SrCoO2 (P3121) | LDA (remark: other calculations of this phase find no net moment) | net magnetic moment: 2.97 μB/formula unit
Ba6SrO2(O2)5 (Cm, #8) | r2SCAN | net magnetic moment: 0.00 μB per formula unit
Ir2Ga3 (P-4c2, #116) | r2SCAN | total spin moment per formula unit: 0.00 μB
Mn2RhIr (Cmmm) | r2SCAN | net magnetic moment: 0.00 μB/formula unit